Calculated properties

## C8H8Cu3Na2O16 (P-1, #2)
r2SCAN+U+rVV10 results
minimum H–C interatomic distance: 1.10 Å
minimum C–O interatomic distance: 1.24 Å
minimum Cu–O interatomic distance: 1.94 Å
minimum Na–O interatomic distance: 2.29 Å